Crystal & Space group & Case & Functional & Result & experiment \\
\hline
antifluorite Na2Se & Fm-3m & - & GGA-PBEsol & density 2.663 g/cm³; mean distance to the nearest neighbour 2.936 Å; lattice constant a 6.780 Å; mean distance from the Se site to its 8 nearest neighbours 2.936 Å & density = 2.62 g/cm³ (298 K), a = 6.81 Å (fluorite, X-ray diffraction) \\
orthorhombic La$_2$Ni$_2$O$_5$ & Pbam & - & r²SCAN+U & density 6.93 g/cm³; energy above competing phases 71 meV/atom & - \\
B$_2$O$_3$-I & - & - & r²SCAN+rVV10 & density 2.61 g/cm³; energy above competing phases -1860 meV/atom; cohesive energy 6.81 eV/atom & density = 2.56 g/cm³ (B2O3-I (hexagonal)), cohesive energy = 6.4718 eV per atom (hexagonal, 0 K) \\
KTlGe2I6 & Fm-3m & - & r²SCAN & density 4.73 g/cm³; energy above competing phases 73 meV/atom; cohesive energy 2.43 eV/atom & - \\
Mg(O2)2 & P42212 & - & r²SCAN & density 2.65 g/cm³; energy above competing phases 368 meV/atom; cohesive energy 3.45 eV/atom & - \\
orthorhombic Cs$_2$HfSe$_2$S & C222$_1$ & - & r²SCAN+rVV10 & density 5.01 g/cm³; cohesive energy 4.47 eV/atom & - \\
KZnVO4 & I-4 & - & r²SCAN & density 2.92 g/cm³; energy above competing phases 39 meV/atom; cohesive energy 4.89 eV/atom & - \\
triclinic Eu$_2$GdGaS$_5$ & P$\bar{1}$ & - & GGA-PBE & density 5.22 g/cm³; energy above competing phases 37 meV/atom; cohesive energy 4.55 eV/atom; states at Fermi level 0.21 per eV per atom & - \\
K2Cu2ZrS4 & P42/mcm & - & GGA-PBE & density 3.28 g/cm³; cohesive energy 4.09 eV/atom & - \\
RbCuZrS3 & P21/m & - & r²SCAN+rVV10 & density 4.02 g/cm³; energy above competing phases 21 meV/atom; cohesive energy 4.85 eV/atom & - \\
beta-BiI & - & - & r²SCAN+rVV10 & density 6.85 g/cm³; energy above competing phases 12 meV/atom; cohesive energy 2.30 eV/atom & - \\
URu3B2 & P6/mmm & - & GGA-PBE & density 12.01 g/cm³; energy above competing phases -50 meV/atom; cohesive energy 6.96 eV/atom; states at Fermi level 0.59 per eV per atom & - \\
tetragonal Pd$_5$ZnSe & P4/mmm & - & r²SCAN+rVV10 & density 10.40 g/cm³; energy above competing phases -13 meV/atom; cohesive energy 4.14 eV/atom; states at Fermi level 0.24 per eV per atom & - \\
orthorhombic Ti$_2$CuSi & Cmcm & - & r²SCAN & density 5.36 g/cm³; energy above competing phases 247 meV/atom; cohesive energy 4.81 eV/atom; states at Fermi level 0.73 per eV per atom & - \\
cubic SrCd & Pm$\bar{3}$m & - & r²SCAN & density 5.03 g/cm³; energy above competing phases -28 meV/atom; cohesive energy 1.77 eV/atom; states at Fermi level 0.69 per eV per atom & - \\
La3Pt4Zn4 & Immm & - & GGA-PBE & density 10.57 g/cm³; energy above competing phases -29 meV/atom; cohesive energy 4.46 eV/atom; states at Fermi level 0.52 per eV per atom & - \\
tetragonal NbBeB & I4$_1$md & - & r²SCAN & density 6.20 g/cm³; energy above competing phases -77 meV/atom; cohesive energy 6.18 eV/atom; states at Fermi level 0.06 per eV per atom & - \\
orthorhombic SrCaZnF$_6$ & Cmcm & - & r²SCAN & density 4.03 g/cm³; energy above competing phases 48 meV/atom; cohesive energy 4.82 eV/atom & - \\
cubic LiPdZnIn & F$\bar{4}$3m & - & r²SCAN & density 7.79 g/cm³; energy above competing phases 8 meV/atom; cohesive energy 2.87 eV/atom; states at Fermi level 0.27 per eV per atom & - \\
rhombohedral Hg$_2$NiWO$_6$ & R3 & - & r²SCAN+U & density 8.58 g/cm³; energy above competing phases 231 meV/atom & - \\
rhombohedral Sr$_2$Pt & R$\bar{3}$m & - & r²SCAN+rVV10 & density 5.42 g/cm³; energy above competing phases 57 meV/atom; cohesive energy 3.95 eV/atom; states at Fermi level 0.32 per eV per atom & - \\
LaCuSb2 & P4/nmm & - & r²SCAN & density 7.37 g/cm³; energy above competing phases -12 meV/atom; cohesive energy 4.06 eV/atom; states at Fermi level 0.37 per eV per atom & - \\
tetragonal Bi$_2$ZnTiO$_6$ & I4mm & - & r²SCAN+rVV10 & density 7.94 g/cm³; energy above competing phases 49 meV/atom; cohesive energy 4.86 eV/atom & - \\
hexagonal Cr$_2$SiB$_2$ & P6$_3$/mmc & spin polarisation off & r²SCAN & density 5.30 g/cm³; cohesive energy 4.95 eV/atom; states at Fermi level 0.342 per eV per atom & - \\